DFT results

[r²SCAN] trigonal CaNa2Se2 in P-3m1: cell volume V = 128.2 Å³, number of formula units Z = 1
[r²SCAN] Ca8InGa2 in C2/m: unit-cell volume (22 atoms) = 698.1 Å³, volume per atom = 31.73 Å³
[r²SCAN] NaZr4Al3C5Bi2 in P-6m2: conventional cell volume (Z = 1) = 236.4 Å³, volume per atom = 15.76 Å³
[vdW-DF3-opt2] rhombohedral Ti2PS2 in R-3m: cell volume (hexagonal axes) = 261.2 Å³, number of formula units Z = 3
[r²SCAN] YCuZnP2 in P3m1: unit cell volume = 88.55 Å³, number of atoms in the cell = 5
[SevenNet-0 (machine-learned potential)] orthorhombic Ru3Ir in Pmm2: volume of the unit cell = 56.54 Å³, number of atoms in the cell = 4, volume per atom = 14.13 Å³
[GGA-PBE] tetragonal KMnS2 in I-42d: volume of the conventional unit cell (Z = 4) = 389.0 Å³
[r²SCAN] orthorhombic La4Ni3Zn in Pmm2: unit-cell volume = 191.8 Å³, number of atoms in the cell = 8, volume per atom = 23.97 Å³